Calculated properties

crystal, space group, theory, net spin moment [Bohr magnetons per atom]
Ag3WBr2Cl6, C2/m, r2SCAN+U+rVV10, 0.08